We ran DFT (r2SCAN) on Tm3Co11B4 in P6/mmm and found that its energy above hull is 29 meV/atom, its density is 9.59 g/cm³ and its net moment without 4f moments is 10.47 μB per formula unit.
When RbAgSn2Br6 in R3 is calculated with r2SCAN+rVV10, the energy above hull is 74 meV/atom, the cohesive energy is 2.92 eV/atom, the density is 4.37 g/cm³ and the formation energy with spin-orbit coupling is -0.934 eV/atom.
When VF4 in I4/mmm is calculated with r2SCAN+U+rVV10, the energy above hull is 0.0 meV/atom and the density is 3.60 g/cm³. Experiment gives VF4 (P21/m) a density of 3.15 g/cm³.
When columbite-type MnTa2O6 is calculated with r2SCAN+U, the energy above hull is 8 meV/atom, the density is 8.11 g/cm³ and the formation energy with spin-orbit coupling is -2.990 eV/atom. Measurements on it find a density of 8.1 g/cm³ (tantalite).